Computed values

| Crystal | Space group | Theory | Result |
|---|---|---|---|
| Ba3P | P63/mcm | DFT-PBEsol | unit cell volume (8 atoms) 431.7 Å³ |
| GaAl2PAs2 | Immm | SevenNet-l3i5 (machine-learned potential) | unit cell volume (Z = 2) 216.3 Å³; volume per atom 18.02 Å³ |